Cd4Te3S [Pm-3m] by r2SCAN => cell volume 210.8 Å³, number of formula units Z 1
orthorhombic Cs₂TiN₂ [Ibam] by r2SCAN+rVV10 => unit-cell volume 486.6 Å³, number of atoms in the cell 20, volume per atom 24.33 Å³